Simulation summary

## CaPtGe2 in Immm
r2SCAN+SOC results
remark: The undoped crystal's own electrons and holes change the coefficient by 10 μV/K or more up to 10²¹ per cm³ at 300 K, up to 10²¹ at 600 K and up to 10²¹ at 900 K, and the second set's often at heavier doping and lower temperature too. Those values, of which some even have their sign reversed, hang on the overlap, and on giving electrons and holes the same relaxation time. HSE06 gives these bands no gap
σ/τ (undoped, 300 K): 250 ×10¹⁸ per Ω m s
σ/τ (undoped, 600 K): 240 ×10¹⁸ per Ω m s
σ/τ (undoped, 900 K): 240 ×10¹⁸ per Ω m s

## Ca$_{3}$K$_{2}$Si$_{3}$O$_{10}$ in No. 15
HSE results
theoretical direct gap E$_{g}$^dir: 6.71 eV
bandgap calculated with spin–orbit coupling (SOC): 6.69 eV

## NpInNaCl$_{6}$ in No. 163
r2SCAN+rVV10 results
absolute value of the spin moment μ$_{S}$ at the Np site (SOC included): 2.73 μ_B
total spin magnetic moment with spin-orbit coupling: 2.87 μB per formula unit

## Ir$_{6}$WNb in No. 164, periodic 2/2 multilayer
rSCAN results
density of states within about 0.4 eV of the Fermi energy: 0.474 states/eV per atom

## InCdAgF$_{6}$ in No. 102
r²SCAN results
energy offset between the first and second valence bands: 0.00 eV

## Cr$_{8}$InCu$_{3}$S$_{16}$ in No. 160
r²SCAN results
mean atoms-in-molecules (AIM) basin volume for Cu: 13.8 Å3
mean atoms-in-molecules (AIM) basin volume for In: 17.9 Å3
mean atoms-in-molecules (AIM) basin volume for Cr: 9.6 Å3
mean atoms-in-molecules (AIM) basin volume for S: 22.5 Å3

## HfTaRe in Imma, (013) surface
r²SCAN results
surface formation energy: 3.04 J m⁻²

## LaBN$_{2}$ in No. 2
r²SCAN results
electronic dielectric permittivity ε$_{el}$ (r2SCAN meta-GGA): 6.25

## FeLaAsO in No. 129, (102) facet, terminated by FeO over As
r²SCAN results
surface formation energy: 0.82 J m⁻²

## Gd3VO7 in C2221
r²SCAN results
valence-band separation E$_{v1}$ − E$_{v2}$ within the VBM spin channel: 0.08 eV

## Sr$_{2}$P$_{2}$S$_{6}$ in No. 14
r²SCAN results
formation energy: -1.33 eV atom⁻¹

## Ga$_{2}$CuMgLa in No. 119
r²SCAN results
interband contribution to ε$_{2}$ at 3 eV: 13
interband contribution to ε$_{2}$ at 5 eV: 9.5